First-principles data

* monoclinic CoGe3Sc3 (C2/m): r²SCAN Sc-3d N(EF) per eV per Sc atom 0.56, Co-3d N(EF) per eV per Co atom 0.65, Ge-4s N(EF) per eV per Ge atom 0.010, Ge-4p N(EF) per eV per Ge atom 0.18
* rhombohedral GaNiSr2Zn6 (R-3m): r²SCAN Sr-4d N(EF) per eV per Sr atom 0.71, Ni-3d N(EF) per eV per Ni atom 0.60, Zn-3d N(EF) per eV per Zn atom 0.009, Ga-4s N(EF) per eV per Ga atom 0.023, Ga-4p N(EF) per eV per Ga atom 0.41